DFT results

r²SCAN gives Mg<sub>3</sub>Ni<sub>4</sub>As<sub>4</sub> (No. 71) an electronic DOS at the Fermi energy of 0.43 per eV per atom.
r²SCAN gives Sc<sub>3</sub>Ni<sub>2</sub>RhSn<sub>3</sub> (No. 189) an electronic DOS at the Fermi energy of 0.36 per eV per atom.
r²SCAN predicts that Mg<sub>14</sub>CoGa (No. 38) has an electronic DOS at the Fermi energy of 0.36 per eV per atom.
r²SCAN gives Ca3Mg (P4/mmm) an electronic DOS at the Fermi energy of 1.02 per eV per atom.
r²SCAN predicts that PbBiMnO<sub>6</sub> (No. 163) has an electronic DOS at the Fermi energy of 0.23 per eV per atom.
r²SCAN gives VMoP (No. 62) an electronic DOS at the Fermi energy of 0.82 per eV per atom.
r²SCAN gives Au<sub>4</sub>Zn<sub>3</sub> (No. 139) an electronic DOS at the Fermi energy of 0.28 per eV per atom.
r²SCAN predicts that La2CoAgN (P4/mmm) has an electronic DOS at the Fermi energy of 0.60 per eV per atom.
r2SCAN+rVV10 predicts that La<sub>3</sub>PtSe<sub>2</sub> (No. 71) has an electronic DOS at the Fermi energy of 0.82 per eV per atom.
r²SCAN gives BaRh2Ga9 (P6/mmm) an electronic DOS at the Fermi energy of 0.15 per eV per atom.
r2SCAN+rVV10 gives K<sub>2</sub>BaHgAs<sub>2</sub> (No. 26) an electronic DOS at the Fermi energy of 0.012 per eV per atom.
r²SCAN predicts that CaPt3Si2 (C2/m) has an electronic DOS at the Fermi energy of 0.34 per eV per atom.